Simulation summary

r2SCAN meta-GGA predicts that a random solid solution of Fe$_{x}$La$_{1-x}$Pd$_{3}$ (x = 0.25) (space group Pm-3m) has a mixing energy of 36.5 meV/atom, an interaction parameter of 0.779 eV per shared site, a net spin moment of 0.26 μB/atom, a density of 10.36 g/cm³ and a volume above Vegard's law of 0.6 %.
r2SCAN+rVV10 predicts that a random solid solution of CdSe$_{1-x}$O$_{x}$ (x = 0.068) (space group P6$_{3}$mc) has a mixing energy of 18.5 meV/atom, an interaction parameter of 0.581 eV per shared site, a density of 5.69 g/cm³ and a volume above Vegard's law of -0.3 %.
r2SCAN+rVV10 predicts that a random solid solution of Ge$_{x}$Cu$_{1-x}$Se (x = 0.875) (space group Pnma) (remark: The cell didn't keep the structure that is given, since its atoms moved up to 0.9 Å from their sites, so its values are those of a distorted form) has a mixing energy of 36.4 meV/atom, an interaction parameter of 0.666 eV per shared site, a density of 5.34 g/cm³ and a volume above Vegard's law of 1.5 %.
r2SCAN meta-GGA gives a random solid solution of Nb$_{x}$Ta$_{1-x}$B$_{2}$ (x = 0.75) (space group P6/mmm) a mixing energy of -2.5 meV/atom, an interaction parameter of -0.040 eV per shared site, a density of 8.21 g/cm³ and a volume above Vegard's law of 0.0 %.
r2SCAN meta-GGA gives a random alloy of Ti0.476Mg1.524Rh (space group I4/mmm) a mixing energy of 36.3 meV/atom, an interaction parameter of 0.300 eV per shared site, a density of 5.40 g/cm³ and a volume above Vegard's law of 1.3 %.
r2SCAN meta-GGA gives a random alloy of V0.25Mn0.75B2 (space group P6/mmm) a mixing energy of 27.4 meV/atom, an interaction parameter of 0.439 eV per shared site, a density of 5.31 g/cm³ and a volume above Vegard's law of 0.4 %.
r2SCAN meta-GGA predicts that a random solid solution of Cu$_{2}$Zn$_{0.125}$Mg$_{0.875}$SiS$_{4}$ (space group Pmn2$_{1}$) has a mixing energy of 0.5 meV/atom, an interaction parameter of 0.040 eV per shared site, a density of 3.50 g/cm³ and a volume above Vegard's law of 0.0 %.